{"compound": "ZnGaAl6", "space_group": "P4/mmm, #123", "method": "r²SCAN", "electrons per atom (filled shells, Zn 3d)": 9.9, "band centre from the Fermi level (filled shells, Zn 3d) [eV]": -7.98, "electrons per atom (filled shells, Ga 4s)": 1.1, "band centre from the Fermi level (filled shells, Ga 4s) [eV]": -5.90, "electrons per atom (filled shells, Ga 4p)": 2.2, "band centre from the Fermi level (filled shells, Ga 4p) [eV]": -4.38}